Q: What does phonons alone in PBEsol, at 300 K give for Ni3In2Ga (P-6m2)?
A: The 300 K mean free path of conduction electrons is 14.6 nm.

Task: estimate the phonons alone in PBEsol, at 300 K result for β-magnesium silver antimonide (P4/nmm).
Answer: 300 K mean free path of conduction electrons 10.6 nm

Q: What does phonons alone in PBEsol, at 300 K give for Cr3Si-type V3Pt?
A: The 300 K mean free path of conduction electrons is 1.0 nm.

Task: estimate the phonons alone in PBEsol, at 300 K result for NaY2Po3 (P-3m1).
Answer: 300 K mean free path of conduction electrons 4.9 nm